{"formula": "Ca2PdAu3In2", "sg": "P3m1", "case": "under biaxial strain of +2% in the (0001) plane", "xc": "rev-vdW-DF2", "calculated band gap [eV]": 0.00}
{"formula": "MgZnSe2", "sg": "Pmc2_1", "case": "lithium-on-zinc substitution (Li_Zn)", "xc": "r²SCAN+rVV10 with HSE06 band edges", "remark": "further charges may be stable", "zero phonon line (electron capture at charge 0) [eV]": 2.43, "relaxation energy (electron capture at charge 0) [eV]": 0.45, "mean phonon energy (electron capture at charge 0) [meV]": 28, "lower bound on the Huang Rhys factor (electron capture at charge 0)": 16.2, "classical barrier to nonradiative capture (electron capture at charge 0) [eV]": 2.15, "emission peak if radiative (electron capture at charge 0) [eV]": 1.98}
{"formula": "chalcopyrite zinc tin phosphide", "xc": "LAK", "lattice constant a [Å]": 5.733, "lattice constant c [Å]": 11.483, "experiment": "a = 5.65, c = 11.3 Å (chalcopyrite, 298 K)"}
{"formula": "β-nickel monoaluminide", "xc": "r2SCAN", "remark": "metallic, and in good metals electrons carry most of the heat", "electronic thermal conductivity by Wiedemann Franz at 300 K [W/(m K)]": 130, "bulk over shear modulus": 2.11, "longitudinal sound speed [km/s]": 6.92, "transverse sound speed [km/s]": 3.73, "mean sound speed [km/s]": 4.16, "Debye temperature [K]": 546, "minimum lattice thermal conductivity [W/(m K)]": 1.5}